Simulation summary

crystal & space group & theory & result \\
\hline
La4Ge5Si2 & P2/m & r2SCAN & interband imaginary permittivity ε″ at 0.5 eV 61; interband imaginary permittivity ε″ at 0.75 eV 42; interband imaginary permittivity ε″ at 1 eV 36; interband imaginary permittivity ε″ at 1.25 eV 35; interband imaginary permittivity ε″ at 1.5 eV 28; interband imaginary permittivity ε″ at 2 eV 18 \\
YbCuW2O8 & P2/c & r2SCAN & interband imaginary permittivity ε″ at 0.5 eV 0.26; interband imaginary permittivity ε″ at 0.75 eV 0.96; interband imaginary permittivity ε″ at 1 eV 0.28; interband imaginary permittivity ε″ at 1.25 eV 0.18; interband imaginary permittivity ε″ at 1.5 eV 0.26; interband imaginary permittivity ε″ at 2 eV 0.83 \\
Sc2Hf2Zr3 & C2/m & r2SCAN & interband imaginary permittivity ε″ at 0.5 eV 77; interband imaginary permittivity ε″ at 0.75 eV 46; interband imaginary permittivity ε″ at 1 eV 35; interband imaginary permittivity ε″ at 1.25 eV 28; interband imaginary permittivity ε″ at 1.5 eV 23; interband imaginary permittivity ε″ at 2 eV 21 \\
Zr2Ni2As3 & C2/m & r2SCAN & interband imaginary permittivity ε″ at 0.5 eV 55; interband imaginary permittivity ε″ at 0.75 eV 42; interband imaginary permittivity ε″ at 1 eV 37; interband imaginary permittivity ε″ at 1.25 eV 27; interband imaginary permittivity ε″ at 1.5 eV 22; interband imaginary permittivity ε″ at 2 eV 17 \\
SrPd9Ga2 & I41/amd & r2SCAN & interband imaginary permittivity ε″ at 3 eV 14; interband imaginary permittivity ε″ at 5 eV 4.5 \\
Sc3CSe2 & C2/m & r2SCAN & interband imaginary permittivity ε″ at 3 eV 7.8; interband imaginary permittivity ε″ at 5 eV 11 \\
Ca$_{2}$Cu$_{2}$SbP & P$\bar{6}$m2, No. 187 & r2SCAN & interband imaginary permittivity ε″ at 3 eV 15; interband imaginary permittivity ε″ at 5 eV 7.0 \\
TbAsSe & Pnma & r2SCAN & interband imaginary permittivity ε″ at 0.5 eV 16; interband imaginary permittivity ε″ at 0.75 eV 19; interband imaginary permittivity ε″ at 1 eV 14; interband imaginary permittivity ε″ at 1.25 eV 15; interband imaginary permittivity ε″ at 1.5 eV 16; interband imaginary permittivity ε″ at 2 eV 16 \\
LaNi$_{9}$Si$_{4}$ & I4/mcm, No. 140 & r2SCAN & interband imaginary permittivity ε″ at 3 eV 9.7; interband imaginary permittivity ε″ at 5 eV 7.9 \\
Mg$_{2}$PdAl$_{3}$ & P6$_{3}$/mmc, No. 194 & r2SCAN & interband imaginary permittivity ε″ at 3 eV 13; interband imaginary permittivity ε″ at 5 eV 5.1 \\
WMo$_{3}$Te$_{2}$Se$_{2}$S$_{4}$ & P3m1, No. 156 & r2SCAN+rVV10 & interband imaginary permittivity ε″ at 3 eV 14; interband imaginary permittivity ε″ at 5 eV 14 \\
TiMnGa$_{2}$ & P4/mmm, No. 123 & r2SCAN & interband imaginary permittivity ε″ at 0.5 eV 44; interband imaginary permittivity ε″ at 0.75 eV 34; interband imaginary permittivity ε″ at 1 eV 32; interband imaginary permittivity ε″ at 1.25 eV 21; interband imaginary permittivity ε″ at 1.5 eV 18; interband imaginary permittivity ε″ at 2 eV 19 \\